Calculations on RbPdIrO6 (P312) with hybrid DFT (HSE06) yield a magnitude of the largest Ir magnetic moment within atomic spheres of 0.69 μB and a magnitude of the largest O magnetic moment within atomic spheres of 0.26 μB.

Calculations on Sn₂VI₆ (C2/m) with hybrid DFT (HSE06) yield a magnitude of the largest V magnetic moment within atomic spheres of 2.72 μB.

With hybrid DFT (HSE06), we obtain for TlPdTc₂O₈ (P1̄) a magnitude of the largest Pd magnetic moment within atomic spheres of 0.51 μB.

Calculations on CeV₂O₆(IO₃) (Pbcm) with hybrid DFT (HSE06) yield a magnitude of the largest Ce magnetic moment within atomic spheres of 0.94 μB.